Simulation summary

At the r2SCAN meta-GGA level, the (110) surface of Cu2HgSnSe3S (Cm) (ending in Se over Cu) shows an electron work function of 5.8 eV.
At the r2SCAN+rVV10 level, melt-quenched amorphous SiO2–TiO2–Al2O3 (76.6 mol% SiO2, 17 mol% TiO2, 6.4 mol% Al2O3) (remark: a learned potential made the glass) shows a volumetric mass density of 2.486 g/cm³, an elastic modulus (E) of 74.152 GPa, a mean cationic coordination number ⟨CN⟩ of 4.084, a mean nearest-neighbour bond distance of 1.673 Å and a ΔE_f of -3.013 eV/atom.